Computed values

Calculations on In2MgN4Sr2 (C2/m) with r2SCAN yield a calculated VBM–CBM gap of 0.08 eV.
Calculations on conduction electrons in La2O4Zn (Pnma) with HSE06 + SOC yield a 600 K Seebeck coefficient when doped to 1e+18 carriers per cubic centimeter of -514 uV/K, a 600 K Seebeck coefficient when doped to 1e+19 carriers per cubic centimeter of -318 uV/K and a 600 K Seebeck coefficient when doped to 1e+20 carriers per cubic centimeter of -141 uV/K.
With r2SCAN, we obtain for La4NiSi3 (Pmm2) an incompressibility K of 53.4 GPa.
Calculations on Ag2NiAlF7 (Imma) with r2SCAN+U yield a ratio of bulk modulus to shear modulus of 2.92, a longitudinal sound velocity v_L of 4.93 km s⁻¹, a transverse elastic wave velocity v_t of 2.39 km s⁻¹, a mean sound speed of 2.68 km s⁻¹, a θ_Debye of 345 K and an amorphous limit of the lattice thermal conductivity of 1.0 W/(m·K).
With r2SCAN, we obtain for Ge5Pt3Sm2 (Ibam) an unscreened Drude plasma frequency ħω_p of 3.07 eV, a minimum Drude plasma frequency over polarization directions of 2.23 eV, an energy of the lowest-lying plasmon of 16.46 eV, a solar absorptivity of the opaque material of 44 %, a visible light transmittance of a 10 nm film of 25 % and a hyperbolic bandwidth of 0.00 eV.
With r2SCAN, we obtain for α′-Ag3In (Pm-3m) (-0.5% uniaxial strain along [111]) (remark: doubtful: the k-mesh, or the interpolation on it, may be too coarse) a lowest optical-branch frequency at the BZ center (negative for an imaginary mode) of 89.17 1/cm.
Calculations on Mo3Ta2Ti3 (Immm) with r2SCAN yield an imaginary part of the dielectric constant due to interband transitions at 0.5 eV of 119, an imaginary part of the dielectric constant due to interband transitions at 0.75 eV of 61, an imaginary part of the dielectric constant due to interband transitions at 1 eV of 39, an imaginary part of the dielectric constant due to interband transitions at 1.25 eV of 28, an imaginary part of the dielectric constant due to interband transitions at 1.5 eV of 23 and an imaginary part of the dielectric constant due to interband transitions at 2 eV of 23.
With r2SCAN+rVV10, we obtain for AsCs3O3S (P2_1/m) an energy above the hull (EAH) of 0.0 meV/atom, a crystal binding energy relative to isolated atoms of 3.87 eV per atom and a ρ_calc of 4.55 g/cm^3.
With r2SCAN, we obtain for AgO4S (P-1) (at 300 K) a volumetric specific heat at constant volume of 2.05 MJ/(m³ K).
Calculations on Ba3LaO6Rh (R-3c) with r2SCAN yield a calculated min. direct gap of 2.27 eV.
With r2SCAN+rVV10, we obtain for the (30-2) surface of SrPt2As2 (P21/c) a surface energy of 0.90 J m-2.
Calculations on KBi3O4I2 (Amm2) with r2SCAN yield an electron density-of-states effective mass of 0.75 mₑ, an effective density of states for electrons at T = 300 K of 1.6e+19 per cm³, an energy offset of the second conduction band from the first of 0.53 eV, a m_h* of 1.1 mₑ, a m*_DOS,h of 2.8 mₑ and a N_v at 300 K of 1.2e+20 per cm³.
Calculations on GeLu2O5 (P2_1/c) with r2SCAN yield a ratio of bulk modulus to shear modulus of 2.27, a longitudinal sound velocity v_L of 5.12 km s⁻¹, a transverse elastic wave velocity v_t of 2.70 km s⁻¹, a mean sound speed of 3.02 km s⁻¹, a θ_Debye of 384 K and an amorphous limit of the lattice thermal conductivity of 1.1 W/(m·K).
Calculations on hole-type charge carriers in InS3Sc (Cmc2_1) with r2SCAN + SOC yield a maximum power factor divided by relaxation time at 300 K of 4.6 ×10¹⁰ W/(m K² s), a maximum power factor divided by relaxation time at 600 K of 12 ×10¹⁰ W/(m K² s) and a maximum power factor divided by relaxation time at 900 K of 21 ×10¹⁰ W/(m K² s).
With r2SCAN, we obtain for Ag3F4 (P6_3/m) an elastic tensor component C11 of 69.9 GPa, an elastic tensor component C12 of 63.3 GPa, an elastic tensor component C13 of 56.5 GPa, an elastic tensor component C33 of 122 GPa and an elastic tensor component C44 of 4.0 GPa.
Calculations on RhZr (Pnma) with r2SCAN yield a bulk modulus B of 167 GPa.
With PBEsol, we obtain for NbTi2Ru (P4/mmm) a product of resistivity and electron mean free path, averaged over directions of 7.617 10⁻¹⁶ Ω m², an in-plane ρλ product of 6.104 10⁻¹⁶ Ω m², a ρλ product along [001] of 15.11 10⁻¹⁶ Ω m², a Voigt-Reuss-Hill Poisson ratio ν_VRH of 0.329, an isotropic aggregate V_P of 5.868 km s⁻¹ and an aggregate shear-wave velocity V_S of 2.960 km s⁻¹.
With HSE06, we obtain for Li3N3U (Pm-3m) a calculated VBM–CBM gap of 0.98 eV.
Calculations on Au (111) [Fm-3m] deposited on AlN (10-10) [P6_3mc] with r2SCAN+rVV10 yield a minimum distance across the interface d_min of 2.17 angstrom and an interfacial dipole of 0.79 eV.
With AM05, we obtain for BInTaTi2 (P4/mmm) a density of states N(E) averaged over approximately E_F ± 0.2 eV of 0.688 states/eV per atom.
With r2SCAN+rVV10, we obtain for Ba2GaS5Sb (Pnma) (at 300 K) a median phonon MFP for thermal transport of 31 nm, a median group velocity of heat-carrying phonons of 2.0 km s⁻¹ and a median phonon lifetime (heat-carrying modes) of 13 ps.
Calculations on BiCa5Ga2 (I4/mcm) with r2SCAN yield a ρλ along the worst axis of 63.6 ×10⁻¹⁶ Ω m² and a spin polarisation of the current of -26 %.
Calculations on GdCuSi (P63/mmc) with r2SCAN yield a Gd 5d PDOS per atom integrated over occupied states of 2.1, an E_F-referenced center of mass of the occupied Gd 5d partial DOS of -2.50 eV, a Gd 4f PDOS per atom integrated over occupied states of 7.0, an E_F-referenced center of mass of the occupied Gd 4f partial DOS of -5.14 eV, a Cu 3d PDOS per atom integrated over occupied states of 9.7 and an E_F-referenced center of mass of the occupied Cu 3d partial DOS of -3.43 eV.
With r2SCAN, we obtain for SiSr4Zn3 (Pmm2) an atomic volume of 30.6 A^3/atom.
With r2SCAN with HSE06 band edges, we obtain for Ge_As in As4Cu6S12Zn3 (R3) (site 3a at 0 0 0.31, in the growth that favours it most) a formation energy in the 0 charge state with the Fermi level at the valence band maximum of 1.06 eV and a formation energy in the -1 charge state with the Fermi level at the valence band maximum of 1.13 eV.
With HSE06, we obtain for La_Zr–La_Zr in monoclinic O2Zr a total magnetization for charge state q = -2 of 0 μB.
With GFN1-xTB (tight binding), we obtain for NbSSe3W (P3m1) a bulk modulus B of 52 GPa.
With r2SCAN, we obtain for P3Ru4Sr (P4/mmm) an imaginary part of the dielectric constant due to interband transitions at 0.5 eV of 47, an imaginary part of the dielectric constant due to interband transitions at 0.75 eV of 36, an imaginary part of the dielectric constant due to interband transitions at 1 eV of 29, an imaginary part of the dielectric constant due to interband transitions at 1.25 eV of 17, an imaginary part of the dielectric constant due to interband transitions at 1.5 eV of 16 and an imaginary part of the dielectric constant due to interband transitions at 2 eV of 13.
Calculations on AcInO3 (Pnma) with HSE06 yield a calculated VBM–CBM gap of 3.96 eV.
With r2SCAN, we obtain for Co21In2B6 (Fm-3m) a bulk modulus B of 204 GPa.
Calculations on Mg4SrZn (Pmma) with r2SCAN yield an atomic volume of 25.5 A^3/atom.
Calculations on Mg2Ag3Au2 (C2/m) with r2SCAN yield a ρλ along the worst axis of 12.9 ×10⁻¹⁶ Ω m².